We ran PET-OMat-S (machine-learned potential) on B1 lead telluride and found that its volume of the unit cell is 283.9 Å³ and its number of formula units Z is 4.

When chalcopyrite zinc germanium nitride is calculated with LDA, the volume of the unit cell (16 atoms) is 178.0 Å³.